Calculated properties

We ran GGA-PBEsol on rock-salt LaS in Fm-3m, cubic (+2% biaxial strain in the (001) plane, other dimensions held) and found that its average distance from each atom to its closest neighbor is 2.903 Å, its shortest S–neighbor distance in the first coordination shell is 2.903 Å and its distance from sulfur to the furthest atom in its first coordination sphere is 2.961 Å.